Q: What does r²SCAN give for orthorhombic YbAuSi (No. 44)?
A: The conventional cell volume (Z = 4) is 234.2 Å³.

Q: What does LDA give for hexagonal SrAg5 (No. 191)?
A: The conventional cell volume (6 atoms) is 119.7 Å³.

Task: estimate the r²SCAN result for tetragonal RuRh2NiAl4 (No. 99).
Answer: conventional cell volume (Z = 1) 103.0 Å³

Task: estimate the PBEsol result for tetragonal Zr2Ir (No. 140).
Answer: conventional cell volume 236.3 Å³, number of formula units Z 4 and volume per atom 19.69 Å³

Q: What does SG4 give for Ca2La4In2SO (I4/mmm)?
A: The conventional cell volume is 549.3 Å³ and the number of atoms in the cell is 20.

Q: What does r²SCAN give for cubic MgScTi6N8 (No. 225)?
A: The conventional cell volume is 620.2 Å³ and the number of formula units Z is 4.

Task: estimate the r2SCAN+rVV10 result for SiH2S (Amm2).
Answer: conventional cell volume (8 atoms) 124.9 Å³

Q: What does r2SCAN+D4 give for trigonal AlSiTe3 (No. 162)?
A: The conventional cell volume is 293.9 Å³ and the number of formula units Z is 2.

Q: What does PET-OMat-S (machine-learned potential) give for In4AlSb4As (P1)?
A: The conventional cell volume is 336.2 Å³ and the number of formula units Z is 1.

Q: What does r2SCAN+rVV10 give for PrAsTe (Pnma)?
A: The conventional cell volume (12 atoms) is 331.6 Å³.

Task: estimate the PET-OMat-S (machine-learned potential) result for orthorhombic YNi4Si (No. 65).
Answer: conventional cell volume (Z = 2) 162.8 Å³

Task: estimate the r²SCAN result for triclinic CuAlMo2O8 (No. 2).
Answer: conventional cell volume 180.4 Å³ and number of formula units Z 1